Computed values

With r²SCAN+rVV10, we obtain for Mg2CdBr6·12H2O (R-3, rhombohedral) an electron density of states mass of 0.52 m_e, an effective density of conduction states at 300 K of 9.3e+18 per cm³, a distance to the next conduction band of 1.63 eV, a hole mass of 22 m_e, a hole density of states mass of 17 m_e and an effective density of valence states at 300 K of 1.8e+21 per cm³.